Calculated properties

Crystal, Space group, Case, Functional, Remark, Tunnel current density J_tun at a reverse voltage of 0.3 V [log₁₀ of A/cm²], Area-specific tunnel resistance at V = 0 [log₁₀ of Ω cm²], Forward peak current density of the tunnel junction [log₁₀ of A/cm²]
Ag3Zn2SbO6, R-3c, "plane: (0 0 1), donors: 10, acceptors: 10, bias: 0.3, permittivity: 2.01", "Kwant, on bands from HSE06 with spin-orbit coupling", with a chosen permittivity of 2.01, 2.6, -0.6, -1.4